We ran r2SCAN on TiNbC2 (space group R-3m) and found that its incompressibility is 287 GPa.
We ran PBEsol on tetragonal La3Zn2 (space group I4/mmm, no. 139) and found that its lowest ω_opt(Γ) (< 0 if imaginary) is 51.86 1/cm, its phonon-induced electrical resistivity parallel to the basal plane at 300 K is 65.73 uOhm cm, its phonon resistivity ρph parallel to c at T = 300 K is 157.5 uOhm cm, its electron-phonon interaction constant lambda is 0.737 and its electronic MFP λe (T = 300 K) is 2.271 nm.